DFT results

Crystal  Space group  Theory  Remark  Energy of mixing from ZrN and HfN in the Fm-3m structure [meV/atom]
HfZr3N4  Pm-3m, #221  PBE  doubtful: it includes the strain energy of another functional's geometry  -7.729